| crystal | symmetry | method | remark | result |
|---|---|---|---|---|
| lithium silicide (Li$_3$Si) | C2/m, #12 | DFT-PBE | - | total magnetization 0.00 μB per formula unit |
| calcium oxide (Ca$_4$O$_3$) | P$\bar{3}$m1, #164 | DFT-r2SCAN | - | net moment per formula unit 0.04 μB |
| Gd3AlO6 | Cmc21 | DFT-r2SCAN | the magnetic order is undecided | total spin moment 7.0 μB/formula unit |
| sodium cadmium sulfide (Na$_8$Cd$_3$S$_7$) | Cm, #8 | DFT-r2SCAN | - | total magnetic moment per formula unit 0.00 μB |
| Sc2Ni | Fd-3m | DFT-r2SCAN | - | magnetic moment 0.00 μB per formula unit |
| LuCuZnIn intermetallic | F$\bar{4}$3m, #216 | DFT-r2SCAN | - | magnetic moment 0.00 μB/formula unit |
| CdZnOF$_2$ | R3m, #160 | rev-vdW-DF2 | - | total spin moment 0.00 μB/formula unit |
| copper sulfide (CuS) | P6$_3$mc, #186 | DFT-r2SCAN | - | total spin moment 0.00 μB/formula unit |
| LiFeBr$_2$I$_2$ | C2, #5 | vdW-DF2 | - | magnetic moment 0.00 μB per formula unit |
| zinc manganese telluride (ZnMn$_3$Te$_4$) | R3m, #160 | DFT (LDA) | not the ground state | net magnetic moment 14.70 μB per formula unit |
| calcium iron vanadium oxide (Ca$_5$Fe$_2$V$_3$O$_{14}$) | P1, #1 | PBE+U | another spin order may be lower | total magnetic moment per formula unit 1.01 μB |
| barium holmium oxide (Ba$_3$Ho$_4$O$_9$) | R32, #155 | DFT-HSE06 | 4f moments left out | magnetic moment 0.00 μB per formula unit |
| strontium yttrium cobalt oxide (Sr$_2$YCoO$_5$) | Pbcm, #57 | r²SCAN+U | - | total spin moment 0.00 μB/formula unit |
| lead ruthenium tantalum oxide (Pb$_2$RuTaO$_6$) | Pmm2, #25 | rev-vdW-DF2 | another spin order may be lower | net magnetic moment per f.u. 0.93 μB |
| CrMnTe2 | R3m | DFT-PBE | another spin order may be lower | total spin moment per formula unit 9.0 μB |
| Si$_2$O$_3$Cl$_2$ | P321, #150 | optB86b-vdW | - | total magnetic moment 0.00 μB per formula unit |
| (NH4)2CrF6 | P-3m1 | r²SCAN+U+rVV10 | - | magnetic moment 2.00 μB per formula unit |
| LuNi$_2$B$_2$C | I4/mmm, #139 | DFT-r2SCAN | - | total spin moment 0.00 μB per formula unit |
| magnesium gallium iridium oxide (Mg$_2$Ga$_3$IrO$_8$) | R$\bar{3}$m, #166 | DFT-r2SCAN | - | magnetic moment 0.00 μB per formula unit |
| Ag8Al7CrO16 | P-3m1 | r²SCANh | - | net moment per formula unit 0.00 μB |
| palladium telluride (Pd$_3$Te$_2$) | R32, #155 | DFT-r2SCAN | - | total spin moment 0.00 μB per formula unit |
| CeGa | Cmcm | optB88-vdW+SOC | - | magnetic moment per formula unit 0.94 μB |
| MgNi2Cl6 | C2/m | r²SCAN+U+rVV10 | - | magnetic moment per formula unit 0.00 μB |
| ZrV2S3Se3 | P3m1 | r²SCAN+D3(BJ) | another spin order may be lower | net magnetic moment 2.15 μB/formula unit |
| Ba3CoTa2O9 | C2/m | PBE+U | another spin order may be lower | total magnetic moment 3.0 μB/formula unit |
| calcium rhodium beryllium silicide (Ca$_3$Rh$_2$Be$_2$Si$_4$) | Immm, #71 | DFT-r2SCAN | - | net moment per formula unit 0.00 μB |
| RbBa2TaO5 | I4/mcm | DFT-r2SCAN | - | total magnetic moment 0.00 μB per formula unit |
| Sc3As2Se | Immm | DFT-PBEsol | - | net moment 0.00 μB/formula unit |
| actinium nitride (AcN) | Fm$\bar{3}$m, #225 | r²SCANh | - | magnetic moment per formula unit 0.00 μB |
| bismuth cadmium oxide (Bi$_2$CdO$_6$) | P$\bar{3}$1m, #162 | r²SCAN+rVV10 | - | net magnetic moment per f.u. 0.00 μB |
| calcium cobalt platinum oxide (CaCoPtO$_6$) | P312, #149 | DFT-HSE06 | another spin order may be lower | magnetic moment per formula unit 3.00 μB |
| scandium sulfide (Sc$_3$S$_4$) | I4/mmm, #139 | DFT-r2SCAN | - | magnetic moment 0.00 μB per formula unit |